- HgGd2O4 (C2/m): r²SCAN+rVV10 unit cell volume 427.8 Å³, number of formula units Z 4, volume per atom 15.28 Å³
- PbBaRa (Pnma): r²SCAN+rVV10 conventional cell volume 553.8 Å³, number of formula units Z 4, volume per atom 46.15 Å³
- AlZn3Sb3 (P-6m2): r²SCAN+rVV10 volume of the conventional unit cell (7 atoms) 172.6 Å³, volume per atom 24.66 Å³
- Al12W (Im-3): DFT-PBEsol volume of the unit cell 428.2 Å³, number of formula units Z 2, volume per atom 16.47 Å³
- ordered In0.5Al0.5N (P3m1): DFT (LDA) cell volume 50.52 Å³, number of atoms in the cell 4
- AlAg2Ti3 (P4/mmm): PET-OMat-S (machine-learned potential) unit cell volume 101.0 Å³, number of formula units Z 1, volume per atom 16.83 Å³
- ordered Zr0.5Hf0.5O2 (Pmc2_1): DFT-PBEsol cell volume V (12 atoms) 249.4 Å³
- Fe7BP8O32 (P1): r²SCAN+U volume of the conventional unit cell 733.9 Å³, number of atoms in the cell 48